Computed values

When BaGa3Sn [No. 107] is calculated with r2SCAN, the density of states within about 0.2 eV of the Fermi level is 0.233 states/eV per atom.